Q: What does r2SCAN+rVV10 give for monoclinic TeSe₅ (No. 5) (T = 300 K)?
A: The median speed (heat carriers along the best direction) is 1.5 km/s and the median lifetime (heat carriers along the best direction) is 8.6 ps.

Q: What does r2SCAN+D3(BJ) give for InSe (C2/m) (+0.75% biaxial strain in the (100) plane) (remark: doubtful: it relaxed to a cell whose proportions differ from the given one's by over 8%)?
A: The lowest optical phonon at the zone centre (negative if imaginary) is 62.67 cm⁻¹.

Q: What does r2SCAN give for orthorhombic SrMgZnSb₂ (No. 36)?
A: The density is 5.088 g/cm³, the mean distance to the nearest neighbour is 2.866 Å, the lattice constant a is 4.401 Å, the lattice constant b is 18.01 Å, the lattice constant c is 6.930 Å and the mean distance from the Mg site to its 14 nearest neighbours is 3.408 Å.

Task: estimate the r2SCAN result for CrMnAlB2 (Amm2) (remark: metallic, and in good metals electrons carry most of the heat).
Answer: bulk over shear modulus 1.05, longitudinal sound speed 8.49 km/s, transverse sound speed 5.49 km/s, mean sound speed 6.03 km/s, Debye temperature 851 K and minimum lattice thermal conductivity 2.4 W/(m K)

Task: estimate the r2SCAN+U result for orthorhombic NpO(PO₄) (No. 62).
Answer: sizes of spin moments (with spin-orbit coupling, Np) 1.68 μB

Q: What does r2SCAN+rVV10 give for the (010) surface of Cu2CdSiTe2Se2 (Fmm2) (ending in half a plane of Cu over Te)?
A: The tensile surface stress averaged over directions is 0.3 N/m.

Task: estimate the r2SCAN result for rhombohedral Sc₄Pt₂Al (No. 166).
Answer: unscreened plasma energy of free electrons 2.45 eV, least unscreened plasma energy over polarisations 2.25 eV, lowest plasmon 13.26 eV, sunlight absorbed by an opaque piece 51 %, daylight through a 10 nm film 38 % and width of hyperbolic range 0.00 eV

Task: estimate the r2SCAN+rVV10 result for rhombohedral La₂SbTe (No. 166) (remark: metallic, and in good metals electrons carry most of the heat).
Answer: electronic thermal conductivity by Wiedemann Franz at 300 K (r2SCAN) 33 W/(m K), bulk over shear modulus 1.86, longitudinal sound speed 3.98 km/s, transverse sound speed 2.23 km/s, mean sound speed 2.48 km/s, Debye temperature 227 K and minimum lattice thermal conductivity 0.44 W/(m K)

Q: What does r2SCAN give for tetragonal CrMn₂Pt (No. 123)?
A: The resistivity times mean free path along worst axis is 19.7 ×10⁻¹⁶ Ω m² and the spin polarisation of current is -31 %.

Task: estimate the r2SCAN with HSE06's shift result for amorphous 63.2ZnO–31.6SnO₂–5.3In₂O₃ (mol%) (remark: a learned potential made the glass).
Answer: refractive index at 633 nm 2.080

Q: What does rVV10 give for a two-dimensional crystal of monoclinic W₂S₃Te (No. 12) (number of layers: 1)?
A: The cleavage energy is 0.46 J/m2.

Task: estimate the r2SCAN result for triclinic Ca₃W₃N₅ (No. 2).
Answer: elastic constant (C11) 185 GPa, elastic constant (C12) 73.3 GPa, elastic constant (C13) 77.5 GPa, elastic constant (C22) 196 GPa, elastic constant (C23) 89.3 GPa and elastic constant (C33) 191 GPa

Q: What does r2SCAN+U give for MnTe6O13 (R-3)?
A: The electron effective mass is 3.90 m_e.

Task: estimate the PBEsol+D3 result for rhombohedral CaSrSeTe (No. 160).
Answer: lowest optical phonon at the zone centre (negative if imaginary) 102.9 cm⁻¹

Q: What does r2SCAN+rVV10 shifted to the HSE06 gap give for LuOCl (R-3m)?
A: The refractive index at 589 nm (across c) is 1.93 and the refractive index at 589 nm (along c) is 1.90.

Task: estimate the r2SCAN result for LiBiMgF6 (P-31c).
Answer: volume 12.6 Å³/atom

Q: What does r2SCAN+U give for orthorhombic BaSrNp₂O₆ (No. 65)?
A: The mean Bader charge (Ba) is 1.57 e, the mean Bader charge (Sr) is 1.64 e, the mean Bader charge (Np) is 2.46 e and the mean Bader charge (O) is -1.36 e.

Q: What does r2SCAN give for orthorhombic Ca₄Bi₆O₁₃ (No. 38)?
A: The energy above hull is 4 meV/atom, the cohesive energy is 4.55 eV/atom, the density is 7.19 g/cm³ and the formation energy with spin-orbit coupling is -1.885 eV/atom.

Q: What does PBEsol give for hexagonal Sc₂PtPdGa₂ (No. 187)?
A: The density of states within about 0.2 eV of the Fermi level is 0.437 states/eV per atom, the shear modulus (Hill average) is 52.10 GPa, the Young's modulus (Hill average) is 137.5 GPa, the elastic constant C11 is 260.8 GPa, the elastic constant C12 is 134.1 GPa and the elastic constant C13 is 72.14 GPa.

Q: What does r2SCAN+SOC give for HfTi2Ni3PdAs4 (Pm) (remark: The undoped crystal's own electrons and holes change the coefficient by 10 μV/K or more up to 10²⁰ per cm³ at 300 K, up to 10²¹ at 600 K and up to 10²¹ at 900 K, and the second set's often at heavier doping and lower temperature too. Those values, of which some even have their sign reversed, hang on the overlap, and on giving electrons and holes the same relaxation time. r2SCAN can close a real gap. HSE06 gives these bands no gap)?
A: The undoped Seebeck coefficient (best conducting, 300 K) is 6 μV/K, the undoped Seebeck coefficient (best conducting, 600 K) is 39 μV/K, the undoped Seebeck coefficient (best conducting, 900 K) is 44 μV/K, the undoped Seebeck coefficient (second, 300 K) is -54 μV/K, the undoped Seebeck coefficient (second, 600 K) is -70 μV/K and the undoped Seebeck coefficient (second, 900 K) is -55 μV/K.

Task: estimate the r2SCAN+rVV10 result for rhombohedral AgAuBi₆ (No. 148).
Answer: resistivity times mean free path along worst axis 15.0 ×10⁻¹⁶ Ω m²

Task: estimate the PBEsol result for orthorhombic molybdenum monocarbide (No. 63) (under an applied pressure of 12 GPa).
Answer: lowest optical phonon at the zone centre (negative if imaginary) 138.3 cm⁻¹

Q: What does r2SCAN give for tetragonal TaCrPt₆ (No. 123)?
A: The permittivity at 633 nm (ε1) is 3.7 and the permittivity at 633 nm (ε2) is 32.

Q: What does r2SCAN give for tetragonal FeNiIr₂ (No. 119)?
A: The plasma frequency is 3.97 eV, the rms Fermi velocity is 3.27 ×10⁵ m/s, the resistivity times mean free path is 11.8 ×10⁻¹⁶ Ω m², the lowest plasma frequency is 3.73 eV, the highest plasma frequency is 4.09 eV and the resistivity times mean free path along best axis is 11.7 ×10⁻¹⁶ Ω m².